Calculated properties

We ran r2SCAN on CuSn with Ga on 4 of 10 Sn sites (remark: it fails the test of stability) and found that its (V_compound − V_elements)/V_elements is -3.85 %, its enthalpy of formation from the elements is -0.0240 eV/atom and its energy above the convex hull of competing phases is 0.058 eV/atom.